Computed values

Task: estimate the r2SCAN meta-GGA result for Ca2MgWN4 [Pmn21, orthorhombic] (remark: signs depend on the cell's orientation).
Answer: electronic contribution to the Pockels coefficient r33 0.53 pm/V, electronic contribution to the Pockels coefficient r13 -0.46 pm/V, electronic contribution to the Pockels coefficient r23 -0.45 pm/V, electronic contribution to the Pockels coefficient r51 -0.47 pm/V and electronic contribution to the Pockels coefficient r42 -0.44 pm/V

Q: What does r2SCAN meta-GGA give for BaZn2(BO3)2 [P212121, orthorhombic] (remark: signs depend on the cell's orientation)?
A: The electronic contribution to the Pockels coefficient r41 is -0.13 pm/V, the electronic contribution to the Pockels coefficient r63 is -0.13 pm/V and the electronic contribution to the Pockels coefficient r52 is -0.12 pm/V.

Q: What does r2SCAN meta-GGA give for Cd2Si2AsP3 [C2, monoclinic] (remark: signs depend on the cell's orientation)?
A: The electronic contribution to the Pockels coefficient r32 is -2.82 pm/V, the electronic contribution to the Pockels coefficient r43 is -2.81 pm/V, the electronic contribution to the Pockels coefficient r12 is 2.73 pm/V, the electronic contribution to the Pockels coefficient r61 is 2.69 pm/V, the electronic contribution to the Pockels coefficient r41 is -1.96 pm/V and the electronic contribution to the Pockels coefficient r52 is -2.03 pm/V.

Q: What does r2SCAN meta-GGA give for luzonite Ga3AlAs4 (remark: signs depend on the cell's orientation)?
A: The electronic contribution to the Pockels coefficient r41 is -2.77 pm/V.

Task: estimate the r2SCAN and r2SCAN+rVV10 result for W3MoSe4S4 [P3m1, trigonal] (remark: signs depend on the cell's orientation).
Answer: electronic contribution to the Pockels coefficient r33 -0.13 pm/V, electronic contribution to the Pockels coefficient r22 0.09 pm/V, electronic contribution to the Pockels coefficient r51 -0.02 pm/V and electronic contribution to the Pockels coefficient r13 -0.01 pm/V

Q: What does r2SCAN meta-GGA give for Cu2SiSe2S [Cmc21, orthorhombic] (remark: signs depend on the cell's orientation)?
A: The electronic contribution to the Pockels coefficient r51 is 1.38 pm/V, the electronic contribution to the Pockels coefficient r42 is 1.09 pm/V, the electronic contribution to the Pockels coefficient r13 is 1.46 pm/V, the electronic contribution to the Pockels coefficient r33 is -0.91 pm/V and the electronic contribution to the Pockels coefficient r23 is 1.25 pm/V.

Q: What does r2SCAN and r2SCAN+rVV10 give for SrAu2GeSe2S2 [C2, monoclinic] (remark: signs depend on the cell's orientation)?
A: The electronic contribution to the Pockels coefficient r61 is 2.03 pm/V, the electronic contribution to the Pockels coefficient r43 is -1.26 pm/V, the electronic contribution to the Pockels coefficient r12 is 1.71 pm/V, the electronic contribution to the Pockels coefficient r41 is 0.21 pm/V, the electronic contribution to the Pockels coefficient r63 is 0.02 pm/V and the electronic contribution to the Pockels coefficient r32 is -0.98 pm/V.

Q: What does r2SCAN meta-GGA give for Ga3O3(AsO4) [R3m] (remark: signs depend on the cell's orientation)?
A: The electronic contribution to the Pockels coefficient r22 is 0.06 pm/V, the electronic contribution to the Pockels coefficient r13 is 0.13 pm/V, the electronic contribution to the Pockels coefficient r51 is 0.14 pm/V and the electronic contribution to the Pockels coefficient r33 is -0.23 pm/V.

Task: estimate the r2SCAN and r2SCAN+rVV10 result for Mg2ZnTe3 [Cc, monoclinic] (remark: signs depend on the cell's orientation).
Answer: electronic contribution to the Pockels coefficient r33 2.79 pm/V, electronic contribution to the Pockels coefficient r62 1.89 pm/V, electronic contribution to the Pockels coefficient r11 -1.88 pm/V, electronic contribution to the Pockels coefficient r21 1.90 pm/V, electronic contribution to the Pockels coefficient r42 -1.37 pm/V and electronic contribution to the Pockels coefficient r23 -1.39 pm/V

Q: What does r2SCAN meta-GGA give for MgZn7O8 [P3m1] (remark: signs depend on the cell's orientation)?
A: The electronic contribution to the Pockels coefficient r33 is 3.75 pm/V, the electronic contribution to the Pockels coefficient r13 is -1.42 pm/V, the electronic contribution to the Pockels coefficient r51 is -1.40 pm/V and the electronic contribution to the Pockels coefficient r22 is 0.23 pm/V.

Task: estimate the r2SCAN meta-GGA result for BaTiTeO6 [P312] (remark: signs depend on the cell's orientation).
Answer: electronic contribution to the Pockels coefficient r22 -0.92 pm/V and electronic contribution to the Pockels coefficient r41 0.00 pm/V

Task: estimate the r2SCAN meta-GGA result for NdP3O9·3H2O [P-6, hexagonal] (remark: signs depend on the cell's orientation).
Answer: electronic contribution to the Pockels coefficient r22 0.15 pm/V and electronic contribution to the Pockels coefficient r11 0.05 pm/V

Task: estimate the r2SCAN meta-GGA result for BaNbO2N [P4mm, tetragonal] (remark: signs depend on the cell's orientation).
Answer: electronic contribution to the Pockels coefficient r51 -2.10 pm/V, electronic contribution to the Pockels coefficient r13 -2.17 pm/V and electronic contribution to the Pockels coefficient r33 -1.82 pm/V

Q: What does r2SCAN meta-GGA give for InAlN2 [Pmc21, orthorhombic] (remark: signs depend on the cell's orientation)?
A: The electronic contribution to the Pockels coefficient r13 is 0.58 pm/V, the electronic contribution to the Pockels coefficient r33 is 0.28 pm/V, the electronic contribution to the Pockels coefficient r51 is 0.56 pm/V, the electronic contribution to the Pockels coefficient r23 is -0.33 pm/V and the electronic contribution to the Pockels coefficient r42 is -0.32 pm/V.

Task: estimate the r2SCAN meta-GGA result for Na2MgSiO4 [Pc, monoclinic] (remark: signs depend on the cell's orientation).
Answer: electronic contribution to the Pockels coefficient r11 -0.24 pm/V, electronic contribution to the Pockels coefficient r31 0.05 pm/V, electronic contribution to the Pockels coefficient r53 0.04 pm/V, electronic contribution to the Pockels coefficient r62 0.06 pm/V, electronic contribution to the Pockels coefficient r21 0.06 pm/V and electronic contribution to the Pockels coefficient r23 -0.14 pm/V

Q: What does r2SCAN meta-GGA give for PtSiS [Pca21] (remark: signs depend on the cell's orientation)?
A: The electronic contribution to the Pockels coefficient r23 is 0.01 pm/V, the electronic contribution to the Pockels coefficient r33 is 0.15 pm/V, the electronic contribution to the Pockels coefficient r13 is -0.04 pm/V, the electronic contribution to the Pockels coefficient r42 is 0.01 pm/V and the electronic contribution to the Pockels coefficient r51 is -0.04 pm/V.

Q: What does r2SCAN and r2SCAN+rVV10 give for BaSrMgSbAs [Cmc21, orthorhombic] (remark: signs depend on the cell's orientation)?
A: The electronic contribution to the Pockels coefficient r33 is 0.09 pm/V, the electronic contribution to the Pockels coefficient r23 is 0.58 pm/V, the electronic contribution to the Pockels coefficient r42 is 0.55 pm/V, the electronic contribution to the Pockels coefficient r13 is 0.51 pm/V and the electronic contribution to the Pockels coefficient r51 is 0.51 pm/V.

Q: What does r2SCAN meta-GGA give for CaY2SnO6 [R3] (remark: signs depend on the cell's orientation)?
A: The electronic contribution to the Pockels coefficient r13 is -0.09 pm/V, the electronic contribution to the Pockels coefficient r33 is 0.14 pm/V, the electronic contribution to the Pockels coefficient r11 is -0.22 pm/V, the electronic contribution to the Pockels coefficient r22 is 0.16 pm/V, the electronic contribution to the Pockels coefficient r41 is 0.00 pm/V and the electronic contribution to the Pockels coefficient r51 is -0.10 pm/V.

Task: estimate the r2SCAN and r2SCAN+rVV10 result for Rb2Ga2P2S9 [Pmn21, orthorhombic] (remark: signs depend on the cell's orientation).
Answer: electronic contribution to the Pockels coefficient r51 1.65 pm/V, electronic contribution to the Pockels coefficient r33 -2.36 pm/V, electronic contribution to the Pockels coefficient r13 1.63 pm/V, electronic contribution to the Pockels coefficient r42 -0.89 pm/V and electronic contribution to the Pockels coefficient r23 -0.91 pm/V